First-principles data

crystal; symmetry; theory; result
orthorhombic LiCuAl₂; #63; GGA-PBE; "conventional cell volume (16 atoms) 254.9 Å³; volume per atom 15.93 Å³"
rhombohedral SnGeSi₆; #160; PET-MAD-S 1.6 (machine-learned potential); conventional cell volume (hexagonal axes, 24 atoms) 530.0 Å³
Ag4Zn3Ga4; Pmmm; r²SCAN; conventional cell volume (Z = 1) 183.9 Å³
monoclinic NaMg₂AlSeS₃; #8; r²SCAN; "conventional cell volume 374.9 Å³; number of atoms in the cell 16"
Heusler LiAg₂In; #225; GGA-PBE; "conventional cell volume (16 atoms) 293.1 Å³; volume per atom 18.32 Å³"
K2TlPO4; Imm2; r²SCAN+D4; conventional cell volume (Z = 2) 271.6 Å³
Sc2O; P63mc; MS-B86bl; "conventional cell volume 95.73 Å³; number of formula units Z 2"
Ba3Sr5Ca2Zn2; Imm2; r²SCAN; "conventional cell volume (24 atoms) 1124 Å³; volume per atom 46.82 Å³"
hexagonal HoGaO₃; #185; r²SCAN; "conventional cell volume (Z = 6) 363.6 Å³; volume per atom 12.12 Å³"
La4Al3Cd; C2/m; PET-OMAD-S (machine-learned potential); "conventional cell volume (16 atoms) 413.4 Å³; volume per atom 25.84 Å³"
tetragonal SrCd₄; #139; GGA-PBEsol; conventional cell volume (10 atoms) 258.0 Å³
trigonal Ba₂MgO₃; #164; SG4; conventional cell volume (6 atoms) 99.19 Å³
NbPt; Pmma; SevenNet-0 (machine-learned potential); "conventional cell volume (Z = 2) 66.65 Å³; volume per atom 16.66 Å³"
tetragonal CsIr₄Ga₂Al₂; #129; r²SCAN+rVV10; "conventional cell volume 323.5 Å³; number of atoms in the cell 18"
rhombohedral Nb₃WS₆; #146; GGA-PBEsol; conventional cell volume (hexagonal axes, Z = 3) 515.5 Å³
β-NiZn; #221; vdW-DF-cx; conventional cell volume (2 atoms) 22.81 Å³
rhombohedral Ga₄C₃; #166; GGA-PBE; "conventional cell volume (hexagonal axes) 267.2 Å³; number of atoms in the cell 21"
fluorite-type niobium dihydride; #225; WC; conventional cell volume (12 atoms) 93.00 Å³
InN (indium mononitride); -; r²SCAN; conventional cell volume (Z = 2) 62.56 Å³
monoclinic LiAgFeF₄; #7; PBE+U; conventional cell volume (Z = 2) 179.8 Å³
tetragonal YCuOSe; #129; HSE06+D3; conventional cell volume (Z = 2) 124.9 Å³
hexagonal La₃CuGeS₇; #173; r²SCAN; "conventional cell volume 550.6 Å³; number of formula units Z 2; volume per atom 22.94 Å³"
Li6Ca2CdO6; R-3; r²SCAN; "conventional cell volume (hexagonal axes) 462.6 Å³; number of atoms in the cell 45; volume per atom 10.28 Å³"
trigonal ScGa₂Sb₃As₆; #156; r²SCAN+D3(BJ); "conventional cell volume 342.1 Å³; number of atoms in the cell 12; volume per atom 28.51 Å³"